Calculations on C$_4$HN$_5$ (space group P2$_1$/c) with r2SCAN+D3(BJ) yield a unit cell volume of 489.9 Å³ and a number of formula units Z of 4. With PET-OMat-S (machine-learned potential), we obtain for HfN$_8$TiZr$_6$ (space group P2/m) a unit-cell volume of 188.6 Å³ and a number of atoms in the cell of 16. With r2SCAN, we obtain for Dy$_{15}$F$_{11}$H$_4$O$_{15}$ (space group Cm) a unit-cell volume of 1156 Å³ and a number of atoms in the cell of 90. Calculations on Ge3Si (space group P-4m2) with PET-OMAD-S (machine-learned potential) yield a unit-cell volume of 87.84 Å³ and a number of formula units Z of 1. With PBEsol, we obtain for HfSi$_4$Ti$_3$ (space group Pmmm) a conventional cell volume of 119.3 Å³ and a number of formula units Z of 1. With PBEsol, we obtain for HfMo$_3$N$_4$ (space group P-6m2) a unit cell volume of 81.70 Å³, a number of formula units Z of 1 and a volume per atom of 10.21 Å³. With SevenNet-0 (machine-learned potential), we obtain for La$_3$O$_4$Te$_4$Y (space group C2) a unit cell volume (Z = 2) of 558.4 Å³. With PBE, we obtain for Ga$_4$Ni$_3$ (space group P4/mmm) a unit-cell volume (7 atoms) of 95.76 Å³. With PBEsol, we obtain for B$_{16}$BeCu$_{15}$PSe$_{31}$ (space group P1) a unit cell volume of 1050 Å³ and a number of formula units Z of 1. With SevenNet-l3i5 (machine-learned potential), we obtain for GeN$_2$OSi (space group Cc) a unit cell volume (20 atoms) of 262.3 Å³. With PBEsol, we obtain for N$_8$SiZr$_5$ (space group I-4) a cell volume V of 361.3 Å³, a number of formula units Z of 2 and a volume per atom of 12.90 Å³. Calculations on Bi$_4$LiNb$_3$O$_{14}$ (space group C2/c) with r2SCAN yield a unit-cell volume of 1202 Å³ and a number of formula units Z of 4.